Computed values

Within DFT (r2SCAN), CrCoSi in Pnma is found to have a unit-cell volume of 143.5 Å³ and a number of atoms in the cell of 12.
CTe₁₄ in R-3m, no. 166 was studied in r2SCAN+rVV10+SOC, where its unit-cell volume (hexagonal axes, Z = 3) equals 1802 Å³.
Within PET-MAD-S 1.6 (machine-learned potential), CsRbGe2Cl6 in Pm is found to have a unit-cell volume of 330.0 Å³ and a number of formula units Z of 1.
Within PET-MAD-S 1.6+D3(BJ) (machine-learned potential), 4H-SiC is found to have a unit-cell volume (8 atoms) of 81.97 Å³ and a volume per atom of 10.25 Å³.
Within DFT (r2SCAN), Na2MgSi2O6 in Fdd2 is found to have a unit-cell volume of 1139 Å³ and a number of formula units Z of 8.
Ta3Zn2GaC in Fd-3m was studied in DFT (r2SCAN), where its unit-cell volume equals 1589 Å³ and its number of formula units Z equals 16.
NbRh₃ in Pm-3m, no. 221 was studied in r2SCANh, where its unit-cell volume equals 57.20 Å³, its number of atoms in the cell equals 4 and its volume per atom equals 14.30 Å³.
LaScGe in I4/mmm, no. 139 was studied in DFT (PBEsol), where its unit-cell volume (Z = 4) equals 297.4 Å³.
La2ZnO2 in I4/mmm was studied in DFT (r2SCAN), where its unit-cell volume (10 atoms) equals 219.1 Å³.
Within rev-vdW-DF2, WOBrCl3 in P1 is found to have a unit-cell volume (12 atoms) of 287.9 Å³.
TiPtAg₂ in P2₁/m, no. 11 was studied in DFT (PBEsol), where its unit-cell volume equals 127.3 Å³ and its number of atoms in the cell equals 8.
Ga3AlP4 in P-4m2 was studied in PET-OMAD-S (machine-learned potential), where its unit-cell volume equals 161.6 Å³ and its number of atoms in the cell equals 8.
Within DFT (r2SCAN), W₂Ni₈Pt in C2/m, no. 12 is found to have a unit-cell volume of 259.6 Å³ and a number of formula units Z of 2.
LaHf3 in Cmmm was studied in DFT (PBEsol), where its unit-cell volume equals 188.8 Å³, its number of formula units Z equals 2 and its volume per atom equals 23.61 Å³.
Within r2SCAN+D4, Cd₇Se₆Br₂ in P-4m2, no. 115 is found to have a unit-cell volume of 443.1 Å³, a number of formula units Z of 1 and a volume per atom of 29.54 Å³.
SrMg3O4 in Cmmm was studied in DFT (r2SCAN), where its unit-cell volume equals 181.3 Å³, its number of atoms in the cell equals 16 and its volume per atom equals 11.33 Å³.
Within DFT (PBEsol), hexagonal close-packed Pd is found to have a unit-cell volume of 29.24 Å³, a number of atoms in the cell of 2 and a volume per atom of 14.62 Å³.
Au2Cu2In3Sn in Pmm2 was studied in DFT (r2SCAN), where its unit-cell volume (8 atoms) equals 156.2 Å³.
Within MACE-MPA-0 (machine-learned potential), Tl₂BaSn₂Te₄ in C2/m, no. 12 is found to have a unit-cell volume (18 atoms) of 687.5 Å³ and a volume per atom of 38.19 Å³.
Within PBE+D3(BJ), ReWS₂Se₂ in P3m1, no. 156 is found to have a unit-cell volume of 109.7 Å³, a number of atoms in the cell of 6 and a volume per atom of 18.29 Å³.
Within r2SCAN+rVV10, Si₄C₃Ge in R3m, no. 160 is found to have a unit-cell volume (hexagonal axes, Z = 3) of 320.2 Å³ and a volume per atom of 13.34 Å³.
otavite (CdCO₃) was studied in DFT (r2SCAN), where its unit-cell volume (hexagonal axes, Z = 6) equals 345.0 Å³.
CoAsO₄ in P3₁21, no. 152 was studied in r2SCAN+U, where its unit-cell volume equals 258.8 Å³ and its number of formula units Z equals 3.
Within DFT (r2SCAN), Al2Te3 in Cc is found to have a unit-cell volume of 654.6 Å³, a number of formula units Z of 4 and a volume per atom of 32.73 Å³.